When a neutral vacancy on the Sc sublattice (VSc) in Sc5Se6 (C2/m, no. 12) (Wyckoff position 4h (0, 0.16, 0.5), in the Sc-rich limit) is calculated with r²SCAN, the formation enthalpy is 1.4 eV. When a neutral Ag-on-Li antisite in LiSr2AgO4 (P4/mmm) (32-atom cell, from the pure elements) is calculated with PET-OMat-S+D3(BJ) (machine-learned potential), the formation enthalpy is 3.3 eV. We ran r²SCAN on a neutral vacancy on the Pt sublattice (VPt) (next to 8 Pt and 4 Y) in YCrPt6 (P4/mmm, no. 123) (32 atoms per supercell, pure elements as reference) and found that its formation enthalpy is 1.1 eV. We ran r²SCAN on a neutral Ca antisite on the Y site (CaY) in Ba2CaYTe4 (P2/m, no. 10) (32 atoms per supercell, pure elements as reference) and found that its formation enthalpy is -0.7 eV. We ran PBEsol on a neutral Se vacancy (site 2 of 2) in PdNi3Se6 (R3) (30-atom cell, from the pure elements) and found that its formation enthalpy is 1.4 eV. We ran rev-vdW-DF2 on a neutral vacancy on the Ni sublattice (VNi) (next to 4 Fe and 8 Ni) in FeNi6Ge (P4/mmm, no. 123) (32 atoms per supercell, pure elements as reference) (remark: doubtful: it includes the strain energy of another functional's geometry) and found that its formation enthalpy is 1.9 eV. When a neutral Ti vacancy in γ-TiCu (P4/nmm) (Ti-rich) is calculated with r²SCAN (remark: ends as Cu on Ti's site beside a vacancy of Cu), the formation enthalpy is 2.4 eV. When a neutral V vacancy in LiVSiS3 (P-31m) (V-rich) is calculated with r²SCAN+rVV10, the formation enthalpy is 2.9 eV. When a neutral vacancy on the Fe sublattice (VFe) in FeZrF6 (P-1, no. 2) (Fe-rich conditions) is calculated with r²SCAN+U, the formation enthalpy is 3.3 eV. We ran BEEF-vdW on a neutral Ag vacancy in ScAgSe2 (P-421m) (32-atom cell, from the pure elements) and found that its formation enthalpy is 0.3 eV. We ran N12 on a neutral Tl antisite on the Sb site (TlSb) (site 2 of 2) in AuTlSb (Pna21, no. 33) (24 atoms per supercell, pure elements as reference) (remark: doubtful: it includes the strain energy of another functional's geometry) and found that its formation enthalpy is 0.6 eV. We ran r²SCAN on a neutral vacancy on the Mg sublattice (VMg) in Mg3Au2Sn (P4/mmm, no. 123) (Mg-rich conditions) and found that its formation enthalpy is 1.1 eV. When a neutral Ni antisite on the Ag site (NiAg) in Ni4AgAl5 (P4/mmm, no. 123) (40 atoms per supercell, pure elements as reference) is calculated with HSE06 (remark: doubtful: it includes the strain energy of another functional's geometry), the formation enthalpy is -0.8 eV. When a neutral Zn antisite on the Al site (ZnAl) (next to 6 Al and 6 Zn) in Zn2Al3 (P-3m1, no. 164) (35-atom simulation cell, Al-rich chemical potentials) is calculated with PET-MAD-S 1.6 (machine-learned potential), the formation enthalpy is -0.1 eV. We ran PBEsol on the neutral H interstitial (H_i) in LaYFe2CGe2 (Cm, no. 8) (28 atoms per supercell, pure elements as reference) and found that its formation enthalpy is -0.3 eV. We ran OFR2 on a neutral B interstitial (B_i) in ScAl2B3N6 (Cm, no. 8) (36 atoms per supercell, pure elements as reference) (remark: doubtful: it includes the strain energy of another functional's geometry) and found that its formation enthalpy is 1.2 eV.